Simulation summary

[PBEsol+DMFT] tantalum vanadium nitride TaV2N (C2/m): linear specific heat coefficient γ = 7.320 mJ/(mol K²)
[PBEsol+DMFT] Mn2AlB2 MAB phase (Cmmm): linear specific heat coefficient γ = 17.330 mJ/(mol K²)
[PBEsol+DMFT] Mg2RhAu4 (I4/mmm): linear specific heat coefficient γ = 5.537 mJ/(mol K²)
[PBEsol+DMFT] L10 CoNi, initial symmetry P4/mmm: linear specific heat coefficient γ = 40.32 mJ/(mol K²)
[PBEsol+DMFT] LaRu2SiAs (I4mm): linear specific heat coefficient γ = 4.815 mJ/(mol K²)
[PBEsol+DMFT] NbRh3B (Pm-3m): linear specific heat coefficient γ = 21.810 mJ/(mol K²)
[PBEsol+DMFT] Ni2SnSb (P-6m2): linear specific heat coefficient γ = 5.572 mJ/(mol K²)
[PBEsol+DMFT] Ru-Pt-Ga compound RuPtGa2 (Fm-3m): linear specific heat coefficient γ = 3.768 mJ/(mol K²)
[PBEsol+DMFT] copper rhodium iodide Cu2RhI6 (R-3): linear specific heat coefficient γ = 38.115 mJ/(mol K²)
[PBEsol+DMFT] Mn3Rh (Pm-3m): linear specific heat coefficient γ = 36.328 mJ/(mol K²)
[PBEsol+DMFT] Hf-Ti-In compound HfTi2In (Pmmm): linear specific heat coefficient γ = 15.064 mJ/(mol K²)
[PBEsol+DMFT] Zr4NbC4 (I4/m): linear specific heat coefficient γ = 14.175 mJ/(mol K²)
[PBEsol+DMFT] titanium carbide Ti6C (P-31m), lattice fixed to that of Sc6C: linear specific heat coefficient γ = 29.302 mJ/(mol K²)
[PBEsol+DMFT] V-Ru-Pt compound VRuPt2 (P4/mmm), lattice fixed to that of VFePt2: linear specific heat coefficient γ = 14.404 mJ/(mol K²)
[PBEsol+DMFT] W-Co compound WCo2 (Immm): linear specific heat coefficient γ = 15.477 mJ/(mol K²)
[PBEsol+DMFT] La-Ni-Cu compound LaNiCu2 (R-3m): linear specific heat coefficient γ = 12.336 mJ/(mol K²)